Simulation summary

With r²SCAN+U, we obtain for Sr2V3O9 in Cc an electron effective mass along [101] of 1.2 m_0.
With DFT (r2SCAN), we obtain for LaTa3O9 in Pnma an electron effective mass along b of 0.46 m_0, an electron mass parallel to the a-axis of 19 m_0 and an electron mass parallel to the c-axis of 35 m_0.